Calculated properties

- CaLa2YIr in No. 123: r2SCAN ratio of absorption cross-section to particle volume for a small sphere suspended in water at wavelengths of 400 to 700 nm 24 μm²/μm³, ratio of absorption cross-section to particle volume for a small sphere suspended in water at wavelengths of 700 to 1350 nm 6.7 μm²/μm³
- Ca2YAg3 in Cmmm: r2SCAN ratio of absorption cross-section to particle volume for a small sphere suspended in water at wavelengths of 400 to 700 nm 44 μm²/μm³, ratio of absorption cross-section to particle volume for a small sphere suspended in water at wavelengths of 700 to 1350 nm 7.0 μm²/μm³
- La3MgO in Pmmm: r²SCAN+rVV10 ratio of absorption cross-section to particle volume for a small sphere suspended in water at wavelengths of 400 to 700 nm 28 μm²/μm³, ratio of absorption cross-section to particle volume for a small sphere suspended in water at wavelengths of 700 to 1350 nm 5.6 μm²/μm³
- BaCa3Al8 in No. 160: r2SCAN ratio of absorption cross-section to particle volume for a small sphere suspended in water at wavelengths of 400 to 700 nm 17 μm²/μm³, ratio of absorption cross-section to particle volume for a small sphere suspended in water at wavelengths of 700 to 1350 nm 5.1 μm²/μm³